r2SCAN+rVV10 gives P63/mmc V2GaC(0001) on Pm-3m FeNi3(111) a work of separation per unit area of 5.14 J m-2, a shortest nearest-neighbor distance across the interface of 2.31 Å and a work function difference (V$_2$GaC minus FeNi$_3$) of -0.24 eV.

DFT (r2SCAN) gives Y$_2$CoIn$_8$ (P4/mmm) a mean phonon frequency ⟨ω⟩ for Y atoms of 136 cm⁻¹, a mean phonon frequency ⟨ω⟩ for Co atoms of 165 cm⁻¹ and a mean phonon frequency ⟨ω⟩ for In atoms of 102 cm⁻¹.

r2SCAN+U gives Na2CoCl2F2 (C2/m) a formation energy of -2.18 eV/atom.

DFT (r2SCAN) gives spinel Mg$_2$GeO$_4$ a r2SCAN electronic dielectric constant of 3.17.

r2SCAN+U gives BaZnWF$_7$ (P2$_1$/c) a magnetic moment of 0.00 μB per atom.

DFT (r2SCAN) predicts that Ce$_2$CoIn$_8$ (P4/mmm) has a volume dependence of the magnetic moment, ∂ln m/∂ln V of 2.11 and a B of 61.2 GPa.

r2SCAN + spin-orbit coupling predicts that TiFeRhAl (F-43m) (remark: The undoped crystal's own electrons and holes change the coefficient by 10 μV/K or more up to 10¹⁹ per cm³ at 600 K and up to 10²⁰ at 900 K, and the second set's often at heavier doping and lower temperature too. Those values hang on the gap, and on giving electrons and holes the same relaxation time. HSE06 gives these bands a gap of 1.28 eV) has a n$_i$ at 300 K of 6.4e+16 cm^-3, a n$_i$ at 600 K of 6.6e+18 cm^-3 and a n$_i$ at 900 K of 4.1e+19 cm^-3.

PET-OMat-S (machine-learned potential) predicts that Zr3MoPt2 (P4/mmm) has a shear modulus (VRH average) of 43.63 GPa, an aggregate Young's modulus Y (VRH) of 119.6 GPa, a c$_{11}$ of 219.4 GPa, a c$_{12}$ of 133.1 GPa, a c$_{13}$ of 117.5 GPa and a c$_{33}$ of 214.2 GPa.

rVV10 predicts that In$_2$Ga$_6$Se$_7$S (P3m1) (+1% biaxial strain in the (0001) plane, other dimensions held) has a lowest q = 0 optical phonon frequency ν$_{opt}$ (minus sign if imaginary) of 10.98 cm⁻¹.

PBEsol+D3(BJ) predicts that S (P3$_2$21) (at 0.5 GPa) has an effective mass of electrons of 0.72 m₀.

DFT (PBEsol) gives MgAg$_2$SnS$_4$ (I-42m) a computed bandgap energy of 0.42 eV.

r2SCAN+rVV10 shifted to the HSE06 gap predicts that K$_2$SrHfTe$_4$ (P2/m) has a refractive index at 37° from [001] at a wavelength of 589 nm of 2.79, a real part of the refractive index for E ∥ b at 589 nm of 3.08 and an index of refraction at 20° to the a-axis for a wavelength of 589 nm of 3.36.

DFT (r2SCAN) gives Ni$_7$Pd$_3$ (C2/m) a volume dependence of the magnetic moment, ∂ln m/∂ln V of 0.57.

DFT (r2SCAN) predicts that HfZrZn$_2$ (P4/mmm) has a ρλ along the worst axis of 50.7 ×10⁻¹⁶ Ω m².

r2SCAN shifted to the HSE06 gap predicts that Cu$_2$ZnSiSeS$_3$ (Cm) has a computed blueshift of the absorption onset from the bandgap of 0.10 eV, an energy at which direct absorption first reaches 10 per micrometre of 3.41 eV, a direct optical absorption coefficient α at λ = 589 nm of 0.00 per μm and a photovoltaic efficiency limit of a 0.5 μm film from direct optical transitions of 13.5 %.

DFT (r2SCAN) gives BiF6K (No. 206) an energy above the hull (EAH) of 0.0 meV per atom, an E$_{coh}$ of 3.44 eV/atom, a calculated density of 4.38 g/cm3 and an E$_{form}$ (SOC) of -2.319 eV/atom.

HSE06 + spin-orbit coupling predicts that conduction-band electrons in stannite-type CuZn$_2$InSe$_4$ has a 600 K Seebeck coefficient when doped to 1e+18 carriers per cubic centimeter of -316 μV/K, a 600 K Seebeck coefficient when doped to 1e+19 carriers per cubic centimeter of -140 μV/K and a 600 K Seebeck coefficient when doped to 1e+20 carriers per cubic centimeter of -43 μV/K.

DFT (r2SCAN) gives Mg$_3$GaAs$_3$ (Pnma) an energy above the hull (EAH) of 115 meV per atom, an E$_{coh}$ of 2.95 eV/atom and a calculated density of 4.33 g/cm3.

hybrid DFT (HSE06) gives L12 TiPt$_3$ (+2% uniaxial strain along [111]) a lowest q = 0 optical phonon frequency ν$_{opt}$ (minus sign if imaginary) of 88.46 cm⁻¹.

DFT (r2SCAN) gives Pt$_6$Ga$_2$B (Fm-3m) an unscreened Drude plasma energy of 3.46 eV, a position of the lowest plasmon resonance of 14.83 eV, a solar absorptance of an opaque sample of 44 %, a luminous transmittance T$_{lum}$ for a 10 nm thin film of 14 % and an avg. Im ε$_{inter}$ for λ from 800 to 2500 nm of 14.

r2SCAN+rVV10 predicts that BaSrAs$_2$ (P-62m) has an averaged Ba self-IFC of 90 N/m, an averaged Sr self-IFC of 57 N/m and an averaged As self-IFC of 83 N/m.

r2SCAN+rVV10 gives Na$_3$ScU$_2$Te$_6$ (C2/m) a d$_{NN}$(Sc–Te) of 2.98 Å, a d$_{NN}$(U–Te) of 3.15 Å and a d$_{NN}$(Na–Te) of 3.16 Å.

HISS gives Zr$_3$Co$_6$Al$_2$In (Immm) (remark: doubtful) a mixing enthalpy with respect to Fm-3m ZrCo$_2$Al and Fm-3m ZrCo$_2$In of 1.606 meV per atom.

r2SCAN+rVV10 gives Cl5 K2 Rb1 Tl2 (Immm) a mean atoms-in-molecules (AIM) basin volume for Rb of 27.9 Å^3, a mean atoms-in-molecules (AIM) basin volume for K of 21.4 Å^3, a mean atoms-in-molecules (AIM) basin volume for Tl of 32.8 Å^3 and a mean atoms-in-molecules (AIM) basin volume for Cl of 36.6 Å^3.

optB88-vdW gives NbSn$_2$ (Fddd) (on the lattice of WSn2) a computed bandgap energy of 0.00 eV. When unstrained NbSn2 (Fddd) is measured, the band gap is 0 eV (a metal, no gap).

HSE06 + spin-orbit coupling predicts that electrons in CoTaTe2 (P3m1) has a 300 K Seebeck coefficient when doped to 1e+18 carriers per cubic centimeter of -644 μV/K, a 300 K Seebeck coefficient when doped to 1e+19 carriers per cubic centimeter of -447 μV/K, a 300 K Seebeck coefficient when doped to 1e+20 carriers per cubic centimeter of -262 μV/K and a 300 K Seebeck coefficient when doped to 1e+21 carriers per cubic centimeter of -125 μV/K.

r2SCAN+rVV10 gives Hf3ZrS8 (R-3m) (at 300 K) a lattice thermal conductivity along the a axis of 12 W/m-K, a lattice thermal conductivity along the b axis of 12 W/m-K and a lattice thermal conductivity κ$_l$ in the c direction of 2.1 W/m-K.

r2SCAN+rVV10 gives La$_8$Bi$_3$SbTe$_4$ (R-3m) a Te 5s contribution to N(E$_F$) in states per eV per Te atom of 0.004 and a Te 5p contribution to N(E$_F$) in states per eV per Te atom of 0.060.

r2SCAN+rVV10 predicts that a Fm-3m MnO(100)/F-43m InP(110) junction has a work of separation per unit area of 0.56 J m-2, a shortest nearest-neighbor distance across the interface of 2.66 Å and an interface dipole potential step ΔV of -0.43 eV.

r2SCAN+rVV10 predicts that Pt2SeS3 (C2/m) (at 600 K) has a median v$_g$ (heat carriers, highest-κ direction) of 2.4 km s⁻¹ and a median phonon lifetime (heat-carrying modes, κ$_{max}$ direction) of 28 ps.

hybrid DFT (HSE06) gives a ZnBe$_3$Te$_4$(210) slab (P-43m) (terminated by half a layer of Be over Te, from the bulk band edges) a surface IP of 5.74 eV.

r2SCANh predicts that beryllonite (sodium beryllium phosphate) has a high-frequency dielectric constant ε$_∞$ of 2.39.